Calculated properties

Within PBEsol, Mg2SSe (#156) is found to have a volume of the unit cell of 291.5 Å³, a number of formula units Z of 3 and a volume per atom of 24.29 Å³.

Within HSE03, IrTa7 (#139) is found to have a volume of the unit cell of 277.5 Å³ and a number of formula units Z of 2.

Within PBEsol, AlCoCu2 (#99) is found to have a volume of the unit cell (4 atoms) of 45.99 Å³ and a volume per atom of 11.50 Å³.

O4TiZr (#115) was studied in PBE, where its volume of the unit cell equals 64.85 Å³ and its number of atoms in the cell equals 6.

Within PBEsol, CaSrHf2O6 (Amm2) is found to have a volume of the unit cell of 273.8 Å³ and a number of formula units Z of 2.

Within r2SCAN+rVV10, Kr (#225) is found to have a volume of the unit cell of 172.5 Å³ and a number of atoms in the cell of 4.

As3Ga6InSb4 (#160) was studied in PBE+D3(BJ), where its volume of the unit cell (hexagonal axes) equals 1150 Å³, its number of formula units Z equals 3 and its volume per atom equals 27.37 Å³.

Within PBE, Mg2O6SnZr (#123) is found to have a volume of the unit cell (10 atoms) of 134.4 Å³.